When monoclinic Mg₃HgRhNi (C2, #5) is calculated with DFT-PBEsol, the unit-cell volume is 210.9 Å³ and the number of atoms in the cell is 12.